Computed values

| Compound | Space group | Case | Functional | Remark | Result |
|---|---|---|---|---|---|
| CrRhAs | P-62m, No. 189 | - | r2SCAN + SOC | - | magnetocrystalline anisotropy constant 0.67 MJ/m³; E_MAE 0.19 meV per magnetic atom |
| AgMgInF6 | P4_2nm, No. 102 | - | DFT (r2SCAN) | - | frequency of the strongest IR mode 460 cm^-1; intensity of the strongest IR band 474 km/mol; total integrated IR intensity 2089 km/mol; highest polar LO phonon frequency 549 cm^-1 |
| TaPd | P4/nmm, No. 129 | dilute Cu impurity | DFT (r2SCAN) | it replaces Pd; with a chemical potential of -0.69 eV for the replaced atom | enthalpy of solution from the pure element 0.25 eV |
| (112) Sr5Sb3F surface | I4/mcm, No. 140 | terminated by 2 Sr, with Sr beneath, from the bulk band edges | r2SCAN+rVV10 | - | surface ionization potential 2.54 eV |
| β-BaV2(P2O7)2 | - | evaluated at temperature T = 300 K | r2SCAN+U | - | 50% quantile of the κ_L-weighted phonon frequency distribution for a 100 nm grain size 97 cm^-1; 90% quantile of the κ_L-weighted phonon frequency distribution for a 100 nm grain size 314 cm^-1 |
| HfZr2IrAu2Al3 | Amm2, No. 38 | - | DFT (r2SCAN) | - | absorptive part of the interband relative permittivity at 0.5 eV 36; absorptive part of the interband relative permittivity at 0.75 eV 36; absorptive part of the interband relative permittivity at 1 eV 30; absorptive part of the interband relative permittivity at 1.25 eV 24; absorptive part of the interband relative permittivity at 1.5 eV 27; absorptive part of the interband relative permittivity at 2 eV 20 |
| V2CSb | P63/mmc | - | DFT (r2SCAN) | - | net spin moment 0.00 Bohr magnetons per atom |
| Ba3Ga2O6 | I4/mmm, No. 139 | - | r2SCAN + SOC | - | undoped electrical conductivity over relaxation time along the a axis at 900 K 0.0023 ×10¹⁸ per Ω m s; σ_c/τ (undoped, 900 K) 0.00027 ×10¹⁸ per Ω m s |
| 2H-MoS2 | P6_3/mmc, No. 194 | F-W pair (F_S–W_Mo) | hybrid DFT (HSE06) | - | pair binding energy for F_S^• + W_Mo^× ⇌ (F_S-W_Mo)^• (positive = bound) -0.06 eV; pair binding energy for F_S^× + W_Mo^× ⇌ (F_S-W_Mo)^× (positive = bound) -0.02 eV; pair binding energy for F_S′ + W_Mo^× ⇌ (F_S-W_Mo)′ (positive = bound) -0.04 eV |
| LaCoIn2 | Cmcm, No. 63 | - | DFT (r2SCAN) | - | Re ε_r at 633 nm wavelength 7.1; imaginary part of the dielectric function at 633 nm 23 |
| Na3TcO5 | P3_121, No. 152 | - | DFT (r2SCAN) | - | effective mass of electrons in the (001) plane 7.8 m0; conduction-band effective mass along c 15 m0 |
| MoGe | Pnma, No. 62 | - | DFT-PBEsol | - | V/N 15.8 Å³/atom |
| NiIr5Ga4 | P4/mmm | - | DFT (r2SCAN) | - | reflectance (λ = 450 nm) 51 %; reflectance (λ = 550 nm) 53 %; reflectance (λ = 633 nm) 54 %; reflectance (λ = 650 nm) 55 % |
| MgIrP | P21/c | - | DFT (r2SCAN) | - | reflectance (λ = 450 nm) 42 %; reflectance (λ = 550 nm) 43 %; reflectance (λ = 633 nm) 46 %; reflectance (λ = 650 nm) 46 % |
| CaBi6V4O20 | P-1, No. 2 | Co atom occupying a vanadium lattice site (Co_V), 2i site, fractional coordinates 0.34, 0.38, 0.25, growth regime where this defect forms most readily | r2SCAN with HSE06 band edges | - | formation energy at the VBM for charge state +2 0.80 eV; formation energy at the VBM for charge state +1 1.34 eV; formation energy at the VBM for charge state 0 2.10 eV; formation energy at the VBM for charge state -1 3.30 eV; formation energy at the VBM for charge state -2 5.47 eV; formation energy at the VBM for charge state -3 8.31 eV |
| Sr2VO4Cl | Pbcm, No. 57 | evaluated at temperature T = 600 K | DFT (r2SCAN) | - | lattice thermal conductivity along the a axis within a single 100 nm grain 1.0 W m-1 K-1; lattice thermal conductivity along the b axis within a single 100 nm grain 1.3 W m-1 K-1; κ_L along c in a single 100 nm grain 1.2 W m-1 K-1 |
| NaCdPO4 | Pnma, No. 62 | - | r2SCAN+rVV10 | - | net spin moment 0.00 Bohr magnetons per atom |
| Ho2OSeF2 | P6_3/m, No. 176 | - | DFT (r2SCAN) | - | vibrational free energy at 50 K 45 meV/atom; vibrational free energy at 100 K 42 meV/atom; vibrational free energy at 200 K 28 meV/atom; vibrational free energy at 298 K 5 meV/atom; vibrational free energy at 600 K -107 meV/atom; vibrational free energy at 1000 K -314 meV/atom |
| (100) Rh2MoO6 surface | P4_2/mnm, No. 136 | terminated by 3 O, with Rh2Mo beneath | DFT (r2SCAN) | - | surface relaxation Δz of the outer O atoms (relative to the slab center, outward positive) 0.06 Å |
| Cu2GeTe3 | Fdd2, No. 43 | - | r2SCAN+rVV10 | - | N(E_F) including spin-orbit coupling 0.10 per eV per atom |
| Nb5Ru | Cmmm, No. 65 | - | RPA@r2SCAN | - | formation enthalpy -0.17 eV atom⁻¹ |
| Ba2GeP2 | P2_1/c, No. 14 | - | hybrid DFT (HSE06) | - | calculated smallest direct band-gap energy E_g,dir 1.18 eV |
| K5Ba3Nb4Mo4O24 | C2 | double counting: following, bands: r2scan, kelvin: 600 | r2SCAN+DMFT at 600 K | - | spectral weight on magnetic ions normalised to the total at the poorer edge of the DMFT energy gap, assigned 0 if there is no gap or a broad band sets it 0.00 % |
| In5Bi3 | Cmmm, No. 65 | - | r2SCAN+rVV10 | - | ħω_p (intraband, unscreened) 6.97 eV; smallest principal Drude plasma energy ħω_p 6.15 eV; energy of the lowest plasmon mode 11.61 eV; plasmonic quality factor −ε_1/ε_2 at 633 nm 1.3; absorptance averaged over the solar spectrum in the opaque limit 16 %; VLT (10 nm film) 13 % |